Computed values

M-yttrium orthotantalate; DFT (PBEsol); cell volume: 289.8 Å³; number of atoms in the cell: 24
monoclinic CoCu2Al3 (C2/m); HSEsol; unit-cell volume (Z = 4): 290.6 Å³
Na3BrI2 (Imm2); PET-OMat-S (machine-learned potential); cell volume: 510.5 Å³; number of formula units Z: 2
tetragonal thallium(I) perrhenate (I4_1/amd); r2SCAN meta-GGA; volume of the conventional unit cell: 502.6 Å³; number of formula units Z: 4
In3GaO6 (R3); PET-OMAD-S (machine-learned potential); volume of the conventional unit cell (hexagonal axes, 30 atoms): 358.1 Å³
orthorhombic Na2Pt2Ge (Immm); r2SCAN meta-GGA; volume of the unit cell: 202.1 Å³; number of atoms in the cell: 10
tetragonal KSc2ThTe2 (P4/mmm); r2SCAN meta-GGA; unit cell volume: 171.3 Å³; number of atoms in the cell: 6
TiNb (Cmmm); PET-OMat-S (machine-learned potential); unit cell volume: 70.74 Å³; number of atoms in the cell: 4; volume per atom: 17.68 Å³
cubic perovskite potassium vanadium trioxide; DFT (PBE); cell volume V (Z = 1): 56.05 Å³
hexagonal TiVGa (P6_3/mmc); DFT (PBEsol); conventional cell volume: 86.10 Å³; number of atoms in the cell: 6; volume per atom: 14.35 Å³
tetragonal Ni5AlGe (P4/mmm); r2SCAN meta-GGA; volume of the conventional unit cell: 83.16 Å³; number of formula units Z: 1; volume per atom: 11.88 Å³
TaRuCu (I4mm); PET-MAD-S 1.6 (machine-learned potential); cell volume: 86.76 Å³; number of formula units Z: 2; volume per atom: 14.46 Å³
cubic BaLaMgNbO6 (F-43m); r2SCAN meta-GGA; unit cell volume: 520.8 Å³; number of formula units Z: 4
tetragonal ordered ZrTa1.5Nb0.5N (P4mm); PET-OMat-S (machine-learned potential); cell volume V (8 atoms): 124.1 Å³
tetragonal Mn2Fe5Ni (P4mm); MACE-MPA-0 (machine-learned potential); volume of the unit cell: 93.86 Å³; number of formula units Z: 1
monoclinic Sr3Mo2O9 (C2/c); HSE06 hybrid DFT; cell volume V: 736.4 Å³; number of formula units Z: 4
cubic Ge3As4 (I-43d); DFT (PBEsol); unit-cell volume (Z = 4): 619.0 Å³
tetragonal Li2SrSnTe4 (I-42m); r²SCAN+rVV10; volume of the unit cell (Z = 2): 506.1 Å³
orthorhombic NaAgS (Cmme); TM (remark: doubtful: it relaxed to a cell whose proportions differ from the given one's by over 8%); cell volume: 276.7 Å³; number of formula units Z: 4
orthorhombic W2Re4B3 (Pbcn); r2SCAN meta-GGA; cell volume (36 atoms): 449.6 Å³
Cu2Zn (P-3m1); rev-vdW-DF2; unit-cell volume (Z = 1): 37.41 Å³; volume per atom: 12.47 Å³
hexagonal ordered TlW1.5Mo1.5Te3 (P-6); r2SCAN meta-GGA; volume of the unit cell: 376.2 Å³; number of atoms in the cell: 14
Ba4AlGaTe8 (Pm); GAM; conventional cell volume: 565.0 Å³; number of formula units Z: 1
YSi2 (P6/mmm); DFT-LDA; volume of the conventional unit cell: 54.46 Å³; number of formula units Z: 1